Calculated properties

As measured, SrSe (Fm-3m) has a formation enthalpy of -385.8 kJ/mol (298 K). When rock-salt strontium selenide is calculated with MS2, the E$_{f}$ is -2.18 eV atom⁻¹.
When VIr2Al8 (Immm) is calculated with DFT-HSE06 (remark: doubtful: it includes the strain energy of another functional's geometry), the E$_{f}$ is -0.70 eV atom⁻¹.
When Zr$_{3}$As (I-4) is calculated with BEEF-vdW, the E$_{f}$ is -0.71 eV atom⁻¹.
When VMnRuRh (F-43m) is calculated with DFT-r2SCAN, the E$_{f}$ is -0.37 eV atom⁻¹.